DFT results

C54-TiSi₂; RPBE (remark: −1.20 eV on another face); E_ads(N) from RPBE -0.73 eV